First-principles data

At the r²SCAN level, LiSr$_4$N$_2$F$_3$ [C2/m, monoclinic] shows a density of 4.06 g/cm3, an energy relative to the most stable decomposition products of 15 meV per atom and an atomization energy per atom of 4.37 eV per atom.
At the r2SCAN+rVV10 level, sodium trichlorostannate [R3c, rhombohedral] shows a density of 2.91 g/cm3, an energy relative to the most stable decomposition products of 31 meV per atom and an atomization energy per atom of 3.27 eV per atom.
According to r2SCAN+U, LiNi$_2$FeO$_4$ [Cmmm, orthorhombic] has a density of 5.56 g/cm3 and an energy relative to the most stable decomposition products of 12 meV per atom.
According to GGA-PBE, H$_3$B$_7$O$_9$ [R3, rhombohedral] has a density of 0.73 g/cm3 and an atomization energy per atom of 5.99 eV per atom.
At the r2SCAN+rVV10 level, RhPb$_2$ [I4/mmm, tetragonal] shows a density of 12.29 g/cm3, an energy relative to the most stable decomposition products of 86 meV per atom, an atomization energy per atom of 4.01 eV per atom and a total density of states (TDOS) at E$_F$ of 0.53 per eV per atom.
At the r²SCAN level, LiBaSn$_3$ [Cmcm, orthorhombic] shows a density of 5.72 g/cm3, an energy relative to the most stable decomposition products of 40 meV per atom, an atomization energy per atom of 3.19 eV per atom and a total density of states (TDOS) at E$_F$ of 0.28 per eV per atom.
At the GGA-PBE level, rubidium tetrabromopalladate(II) [P4/mmm, tetragonal] shows a density of 3.56 g/cm3, an energy relative to the most stable decomposition products of -45 meV per atom and an atomization energy per atom of 2.75 eV per atom.
According to GGA-PBE, Ta$_3$Nb$_2$Sb$_4$ [Cm, monoclinic] has a density of 10.50 g/cm3, an energy relative to the most stable decomposition products of -12 meV per atom, an atomization energy per atom of 5.69 eV per atom and a total density of states (TDOS) at E$_F$ of 0.44 per eV per atom.
According to r2SCANh, Ca$_8$Mg$_8$Ti$_3$Si$_5$O$_{32}$ [Pm, monoclinic] has a density of 3.13 g/cm3 and an energy relative to the most stable decomposition products of 34 meV per atom.
According to BEEF-vdW, Y2ZnGe [P21/m] has a density of 5.53 g/cm3 and a total density of states (TDOS) at E$_F$ of 1.10 per eV per atom.
According to GGA-PBEsol, BAlP$_2$ [P-4m2, tetragonal] has a density of 2.646 g/cm3, a mean NN distance of 2.137 angstrom, a length of lattice vector a of 3.476 angstrom, a length of lattice vector c of 10.36 angstrom and an average nearest-neighbor distance at the 4-coordinate B site of 2.045 angstrom.
According to r²SCAN, Ge3Te2Se [P3m1] has a density of 5.77 g/cm3 and an atomization energy per atom of 3.18 eV per atom.
According to r2SCAN+rVV10, RbNbWO6 [Imma] has a density of 5.51 g/cm3 and an atomization energy per atom of 6.31 eV per atom.
According to r2SCAN+U, BaFeO$_3$ [P-3m1, trigonal] has a density of 5.67 g/cm3 and an energy relative to the most stable decomposition products of 77 meV per atom. Experiment gives BaFeO3 (perovskite type) a density of 6.303 g/cm³ (X-ray cell volume).
According to GGA-PBE, LuScPt$_2$ [Cmcm, orthorhombic] has a density of 13.21 g/cm3, an energy relative to the most stable decomposition products of 30 meV per atom, an atomization energy per atom of 6.05 eV per atom and a total density of states (TDOS) at E$_F$ of 0.59 per eV per atom.
According to r2SCAN+D4, SiCl2 [Cmcm] has a density of 1.73 g/cm3.
At the r²SCAN level, Y$_3$GaC [Pm-3m, cubic] shows a density of 5.06 g/cm3, an atomization energy per atom of 5.17 eV per atom and a total density of states (TDOS) at E$_F$ of 0.07 per eV per atom.
According to GGA-PBE, K$_2$PdTe$_2$ [Immm, orthorhombic] has a density of 4.33 g/cm3, an energy relative to the most stable decomposition products of -21 meV per atom and an atomization energy per atom of 2.87 eV per atom.
According to r2SCAN+U, CeCrOsO6 [Pna21] has a density of 7.60 g/cm3.
At the r2SCAN+rVV10 level, beryllium arsenide [P6$_3$/mmc, hexagonal] shows a density of 3.85 g/cm3, an energy relative to the most stable decomposition products of 89 meV per atom and an atomization energy per atom of 3.64 eV per atom.
According to r²SCAN, Ni$_2$Ga$_3$Bi [P-3m1, trigonal] (spin-restricted) has a density of 8.44 g/cm3, an atomization energy per atom of 3.65 eV per atom and a total density of states (TDOS) at E$_F$ of 0.31 per eV per atom.
At the optB86b-vdW level, diindium trisulfide [P-3m1, trigonal] shows a density of 4.43 g/cm3 and an energy relative to the most stable decomposition products of 28 meV per atom. In the lab, In2S3 (β, I41/amd) shows a density of 4.63 g/cm³ (300 K).
At the r2SCAN+D4 level, La$_2$TeI$_2$ [P-3m1, trigonal] shows a density of 5.56 g/cm3, an energy relative to the most stable decomposition products of -6 meV per atom and a total density of states (TDOS) at E$_F$ of 0.53 per eV per atom.
At the GGA-PBEsol level, zinc-blende cadmium(II) telluride [F-43m, cubic] (under biaxial strain of +1% in the (001) plane) shows a density of 5.788 g/cm3, a mean NN distance of 2.818 angstrom, a minimum first-shell distance around Te of 2.818 angstrom, a longest Te bond length in the first coordination shell of 2.818 angstrom and an ε$_{zz}$ (z normal to the (001) plane) of -1.356 %. Experiment gives unstrained CdTe (F-43m) a density of 5.85 g/cm³ (300 K).